Crystal  Space group  System  Theory  Remark  Result  lab value
Hf2ZrGeO8  I-4  -  PBEsol0  -  calculated band gap 6.80 eV  -
LaGeI  P-3m1, #164  freestanding sheet, 2-layer-thick film  rVV10  doubtful  cleavage energy E_cl 0.27 J m-2  -
sodium protactinium titanium sulfide (Na3PaTi2S6)  C2/m, #12  -  r2SCAN meta-GGA  -  net spin moment 0.00 μB/atom  -
MgSiO3 post-perovskite  Cmcm, #63  at 300 kelvin  r2SCAN meta-GGA  -  lattice thermal conductivity (k_L) 17 W/(m·K); κ_L (isotopically pure) 17 W/(m·K); lattice thermal conductivity at a grain size of 100 nm 13 W/(m·K); lattice thermal diffusivity (D_lat) 5.0 mm²/s; C_V 3.28 MJ/(m³ K); heat-capacity-weighted relative anharmonic linewidth (% of phonon frequency) 1.7  MgSiO3 (enstatite, Pbca): thermal conductivity 4.5 W/(m K) (298 K, average of literature measurements, mostly 20-35 C)
Ruddlesden-Popper K3Zn2F7  -  Zn_i center  r2SCAN with HSE06 band edges  further charges may be stable  zero-phonon transition energy for hole capture by the q = 0 defect 3.88 eV; Franck–Condon relaxation energy on hole trapping by the 0 charge state 1.98 eV; mean phonon energy E_ph for capture of a hole by the 0 charge state 30 meV; lower-bound estimate of the Huang–Rhys parameter S for hole trapping in charge state 0 67.0; classical hole capture barrier (q = 0) 0.46 eV; vertical emission energy for radiative hole capture by the 0 state 1.90 eV  -
CuGaAl2 intermetallic  Cmcm, #63  -  r2SCAN+rVV10  -  calculated band gap 0.00 eV  -
bismuth palladium selenide (BiPdSe)  P213, #198  -  r2SCAN meta-GGA  -  electric field gradient V_zz at Bi 64.1 ×10²¹ V/m²; electric field gradient asymmetry η at the bismuth nucleus 0.00; modulus of the bismuth nuclear quadrupole coupling e²Qq/h 654 MHz; highest-frequency Bi NQR line 109 MHz; electric field gradient V_zz at Se 4.10 ×10²¹ V/m²; electric field gradient asymmetry η at the selenium nucleus 0.00  -
B2CS  I-42d, #122  Al_C center, at the chemical potential limit most favorable to the defect  r2SCAN with HSE06 band edges  -  formation energy with the Fermi level at midgap 7.73 eV  -
palladium copper arsenide (Pd5CuAs)  P4/mmm, #123  -  r2SCAN meta-GGA  -  modulus of the arsenic nuclear quadrupole coupling e²Qq/h 5.20 MHz; highest-frequency As NQR line 2.60 MHz  -
Cs2Li3GaS4  Ibam  -  r2SCAN meta-GGA  -  m_e* 0.49 m_0  -
hexagonal CaAl2O4  -  -  r2SCAN meta-GGA  -  bulk modulus K 85 GPa  -
Cr3Ga intermetallic  Pm-3n, #223  -  r2SCAN meta-GGA  -  one-dimensional r.m.s. amplitude of vibration of chromium atoms at 298 K 0.077 Å; one-dimensional r.m.s. amplitude of vibration of gallium atoms at 298 K 0.074 Å  -
calcium gadolinium ruthenium oxide (Ca2GdRuO6)  Pc, #7  -  r2SCAN meta-GGA  -  O 2p orbital occupancy per atom 5.0; centroid of the occupied O 2p PDOS (E_VBM = 0) -2.50 eV  -
potassium vanadium selenide (KV5Se8)  Cm, #8  -  r2SCAN meta-GGA  -  net spin moment 0.71 μB/atom  -
strontium cobalt fluoride (Sr2CoF6)  P21/c, #14  (001) face, top layer F, then Co and, on the other side, top layer F, then Sr2F2  r2SCAN+U  -  average surface energy 0.75 J m-2; depth of empty surface states below the conduction band minimum 0.13 eV; directionally averaged mean tensile surface stress f 0.0 N/m  -
barium tantalum oxide (BaTa2O6)  P4/mmm, #123  -  DFT (PBEsol)  without LO-TO splitting  maximum zone-center phonon frequency (no LO-TO splitting) 878 1/cm  -